DFT results

With DFT-PBEsol, we obtain for Si5C (Imm2) a unit-cell volume of 195.1 Å³ and a number of atoms in the cell of 12. With DFT (r2SCAN), we obtain for Ti2Co3Al (R-3m) a volume of the conventional unit cell (hexagonal axes, 18 atoms) of 226.3 Å³ and a volume per atom of 12.57 Å³. With DFT (r2SCAN), we obtain for NiTi2NbN5 (C2/m) a volume of the conventional unit cell of 783.4 Å³, a number of atoms in the cell of 72 and a volume per atom of 10.88 Å³. With DFT-PBEsol, we obtain for NaHoO2 (R-3m) a volume of the conventional unit cell (hexagonal axes) of 162.4 Å³, a number of atoms in the cell of 12 and a volume per atom of 13.53 Å³. With DFT (r2SCAN), we obtain for copper germanide (Cu3Ge) (I4/mmm) a volume of the unit cell (Z = 2) of 98.96 Å³ and a volume per atom of 12.37 Å³. Calculations on In3GaSb4 (P-43m) with PW91 yield a cell volume V of 276.0 Å³ and a number of atoms in the cell of 8. Calculations on ZrSHBr (R3m) with r2SCAN+D3(BJ) yield a cell volume (hexagonal axes) of 215.2 Å³ and a number of formula units Z of 3. With optB86b-vdW, we obtain for ammonium chloride phase III a unit cell volume of 55.44 Å³ and a number of formula units Z of 1. With DFT (r2SCAN), we obtain for Ca2RuIrO6 (P2_1/c) a unit cell volume of 227.6 Å³ and a number of formula units Z of 2. With r2SCAN+U, we obtain for AgMn2F5 (Imm2) a cell volume V of 214.4 Å³ and a number of atoms in the cell of 16. With SG4, we obtain for CdZn5Se3Te3 (P3m1) a unit cell volume of 312.2 Å³ and a number of formula units Z of 1. Calculations on 4H-strontium manganite with DFT-PBE (remark: not the ground state) yield a unit cell volume (Z = 4) of 241.1 Å³ and a volume per atom of 12.05 Å³. Calculations on Cr2AuB2 (I-4m2) with DFT (r2SCAN) yield a unit cell volume of 207.4 Å³, a number of formula units Z of 4 and a volume per atom of 10.37 Å³. With DFT (LDA), we obtain for NiAs-type SnCu (P6_3/mmc) a unit cell volume (Z = 2) of 71.25 Å³ and a volume per atom of 17.81 Å³. Calculations on Hf2Ag5Au3 (Amm2) with DFT-PBEsol (remark: doubtful: it relaxed to a cell whose proportions differ from the given one's by over 8%) yield a volume of the conventional unit cell of 351.7 Å³ and a number of atoms in the cell of 20. With MACE-MPA-0 (machine-learned potential), we obtain for CdPbSb2 (I-42d) a cell volume V (Z = 4) of 585.5 Å³. Calculations on beta-sodium disulfide with MS2 yield a unit cell volume of 174.0 Å³, a number of atoms in the cell of 8 and a volume per atom of 21.75 Å³. With PET-OMat-S (machine-learned potential), we obtain for V3Ag2 (Fmmm) a volume of the unit cell (20 atoms) of 305.9 Å³ and a volume per atom of 15.29 Å³. With DFT-PBE, we obtain for GeZrTi2O8 (Imm2) a unit cell volume (Z = 2) of 265.3 Å³. With r2SCAN+D4, we obtain for ZrBi (Cmcm) a volume of the conventional unit cell of 604.6 Å³, a number of atoms in the cell of 24 and a volume per atom of 25.19 Å³. With DFT (r2SCAN), we obtain for Zr2CuAl2 (C2/m) a unit cell volume of 361.0 Å³, a number of formula units Z of 4 and a volume per atom of 18.05 Å³. With PBE+U, we obtain for GdAu6In6 (C2/m) a unit cell volume of 563.2 Å³ and a number of formula units Z of 2. Calculations on silver gallium telluride (AgGaTe2) (I-42d) with PBE+D3(BJ) yield a conventional cell volume of 481.4 Å³ and a number of atoms in the cell of 16. Calculations on CoPt3As8 (R-3) with DFT (r2SCAN) yield a cell volume (hexagonal axes, 36 atoms) of 628.2 Å³ and a volume per atom of 17.45 Å³. Calculations on LiBa4B3N6 (Im-3m) with DFT (r2SCAN) yield a cell volume of 485.0 Å³, a number of formula units Z of 2 and a volume per atom of 17.32 Å³. Calculations on GeHf2O6 (C222) with DFT-PBE yield a volume of the conventional unit cell of 406.7 Å³ and a number of formula units Z of 2. With vdW-DF-cx, we obtain for zinc-blende aluminum phosphide a conventional cell volume (Z = 4) of 164.9 Å³. With DFT (LDA), we obtain for Mg2ZnSnO4 (C2/m) (remark: doubtful: it relaxed to a cell whose proportions differ from the given one's by over 8%) a unit-cell volume (Z = 2) of 175.2 Å³ and a volume per atom of 10.95 Å³. Calculations on KGd2CuS4 (Cmcm) with DFT (r2SCAN) yield a unit-cell volume of 745.9 Å³ and a number of atoms in the cell of 32. With r2SCAN+rVV10, we obtain for Ga4AsP3 (Amm2) a unit cell volume of 330.6 Å³, a number of atoms in the cell of 16 and a volume per atom of 20.66 Å³. Calculations on purple plague (AuAl2) with RPBE+D3 yield a unit-cell volume of 217.3 Å³, a number of formula units Z of 4 and a volume per atom of 18.11 Å³. With r2SCAN+D4, we obtain for AsHBr2 (P21) a unit cell volume (8 atoms) of 197.0 Å³.